| formula | space group | system | method | remark | result |
|---|---|---|---|---|---|
| filled skutterudite Fe4PrSb12 | - | - | r2SCAN meta-GGA | 4f levels left out | calculated band-gap energy (incl. SOC) 0.00 eV |
| TaSiSe | P4/nmm | - | r²SCAN+rVV10 | - | calculated band-gap energy (incl. SOC) 0.00 eV |
| Sn4Zn4Y3 | Immm | - | r2SCAN meta-GGA | - | calculated band-gap energy (incl. SOC) 0.00 eV |
| Os2GdB2 | Fddd | - | r2SCAN meta-GGA | - | calculated band-gap energy (incl. SOC) 0.00 eV |
| W5Sb4 | I4/m | - | r2SCAN meta-GGA | - | calculated band-gap energy (incl. SOC) 0.00 eV |
| Ir6RhCr5 | Immm | - | r2SCAN meta-GGA | - | calculated band-gap energy (incl. SOC) 0.00 eV |
| SnRu6Hf5 | Immm | - | r2SCAN meta-GGA | - | calculated band-gap energy (incl. SOC) 0.00 eV |
| PdIr4La6 | I-42m | - | r2SCAN meta-GGA | - | calculated band-gap energy (incl. SOC) 0.00 eV |
| Pt2B | Pnma | - | r2SCAN meta-GGA | - | calculated band-gap energy (incl. SOC) 0.00 eV |
| Y3ZrSb5 | P63/mcm | - | r²SCAN+rVV10 | - | calculated band-gap energy (incl. SOC) 0.00 eV |
| Mo(Se1−xTex)2 (x = 0.0605) | R3m | random solid solution | HSE06 hybrid DFT | - | calculated band-gap energy (incl. SOC) 1.39 eV; calculated minimum direct band gap 1.86 eV; calculated band gap bowing parameter -0.12 eV |
| Cd3CaCs4Br12 | Im-3m | - | HSE06 hybrid DFT | - | calculated band-gap energy (incl. SOC) 2.87 eV |